DFT results

trigonal Al$_4$In$_2$P$_3$As$_3$ [P3m1, #156], (0001) biaxial strain, ε = -1%
functional: PBE0
calculated band gap: 2.00 eV